Compound  Symmetry  Method  Remark  Bulk over shear modulus  Longitudinal sound speed [km/s]  Transverse sound speed [km/s]  Mean sound speed [km/s]  Debye temperature [K]  Minimum lattice thermal conductivity [W/(m K)]
Sc6C2PS3  C2/m  r²SCAN  metallic, and in good metals electrons carry most of the heat  1.36  8.13  4.95  5.47  642  1.6
Al3ZnBa4  Pmm2  r²SCAN  metallic, and in good metals electrons carry most of the heat  2.09  3.14  1.70  1.89  169  0.33
GaPt6Mn  P4/mmm  r²SCAN  metallic, and in good metals electrons carry most of the heat  3.10  4.29  2.04  2.29  277  0.77
PrOI  P4/nmm  r2SCAN+rVV10  -  1.42  3.28  1.98  2.19  220  0.46